Calculated properties

BiSbSeTe2 [P2/m]; PBEsol+D3(BJ); formation energy referenced to the R-3m phases of Sb2SeTe2 and Bi2SeTe2: 2.324 meV atom⁻¹